Calculated properties

* Hf2Al3 (space group Fdd2): DFT (PBEsol) unit-cell volume 710.0 Å³, number of formula units Z 8, volume per atom 17.75 Å³
* monoclinic MgCu₂GeTe₃Se (space group Cm): PET-OMAD-S (machine-learned potential) unit-cell volume (Z = 2) 423.0 Å³, volume per atom 26.44 Å³
* trigonal Al₃As₂Sb (space group P3m1): DFT (PBEsol) (remark: doubtful) unit-cell volume 149.9 Å³, number of formula units Z 1
* trigonal InB₂As₃ (space group P-3m1): PBE+D3(BJ) unit-cell volume (12 atoms) 207.5 Å³, volume per atom 17.29 Å³
* Pb8Tb18MnI18 (space group Cm): r2SCAN+rVV10 unit-cell volume (90 atoms) 3155 Å³
* FeCoAl2 (space group I4/mmm): MACE-MPA-0 (machine-learned potential) unit-cell volume 92.84 Å³, number of atoms in the cell 8
* orthorhombic BaSr₃O₈ (space group Pmm2): PET-MAD-S 1.6 (machine-learned potential) (remark: doubtful: it relaxed to a cell whose proportions differ from the given one's by over 8%) unit-cell volume 216.6 Å³, number of atoms in the cell 12
* rhombohedral bismuth orthoborate (space group R-3c): HSE06+D3 unit-cell volume (hexagonal axes, 30 atoms) 383.7 Å³, volume per atom 12.79 Å³
* monoclinic Hf₃Zr₂S₁₀ (space group C2/m): PBE+D3(BJ) unit-cell volume (30 atoms) 648.7 Å³
* cubic Fe₁₅Rh₈B₆ (space group Fm-3m): r2SCAN meta-GGA unit-cell volume (116 atoms) 1332 Å³
* orthorhombic WMoO₆ (space group Cmmm): PET-MAD-S 1.6 (machine-learned potential) unit-cell volume 714.8 Å³, number of formula units Z 6
* cubic CoAlCr₄S₈ (space group F-43m): r2SCAN meta-GGA unit-cell volume (56 atoms) 981.7 Å³, volume per atom 17.53 Å³
* orthorhombic copper aluminum disulfide (space group Pmn2₁): DFT (PBE) unit-cell volume (8 atoms) 151.8 Å³
* GaP (space group R-3m): GFN1-xTB (tight binding) unit-cell volume (hexagonal axes) 282.6 Å³, number of atoms in the cell 12
* tetragonal Y₇Zn₂H₁₀ (space group I4/mmm): r2SCAN meta-GGA unit-cell volume 533.9 Å³, number of formula units Z 2
* ScPb2BiO6 (space group Fm-3m): DFT (PBE) unit-cell volume 581.2 Å³, number of atoms in the cell 40
* orthorhombic RbNaCdSe₂ (space group Cccm): SevenNet-0 (machine-learned potential) unit-cell volume 634.4 Å³, number of formula units Z 4
* rhombohedral thallium hexafluorophosphate (space group R-3m): r2SCAN meta-GGA unit-cell volume (hexagonal axes, 24 atoms) 353.3 Å³, volume per atom 14.72 Å³
* Pd2Ag3Au4 (space group C2/m): r2SCAN meta-GGA unit-cell volume 302.0 Å³, number of atoms in the cell 18
* KCuSe2 (space group Pmmm): rev-vdW-DF2 unit-cell volume (4 atoms) 107.8 Å³
* Cd3HgTe4 (space group P3m1): r2SCAN meta-GGA unit-cell volume (8 atoms) 282.8 Å³
* tetragonal sodium bismuth tungstate (space group I-4): r2SCAN meta-GGA unit-cell volume 317.5 Å³, number of atoms in the cell 24
* CaP (space group P-62m): r2SCAN meta-GGA unit-cell volume 289.1 Å³, number of formula units Z 6
* MgCd2HgSeTe3 (space group Cm): DFT (PBEsol) unit-cell volume 519.5 Å³, number of atoms in the cell 16